Simulation summary

When Cu2SrSi2P2 [Immm] is calculated with r2SCAN, the theoretical density is 4.17 g/cm^3, the E_hull (compound itself excluded from the hull) is 149 meV/atom, the cohesive energy of the solid is 4.05 eV per atom and the N(EF) is 0.20 per eV per atom.
We ran r2SCAN on CdCs2GeI6 [Amm2] and found that its theoretical density is 4.63 g/cm^3, its E_hull (compound itself excluded from the hull) is 26 meV/atom and its cohesive energy of the solid is 2.42 eV per atom.